Computed values

formula, space group, case, method, lowest Γ-point phonon frequency excluding acoustic modes (imaginary reported as negative) [cm⁻¹]
tetragonal Tl2SeI4, #139, -, PET-OMAD-S (machine-learned potential), 18.99
rhombohedral Pb4SnTe5, #166, -1% equibiaxial strain in (0001), GFN1-xTB (tight binding), 46.85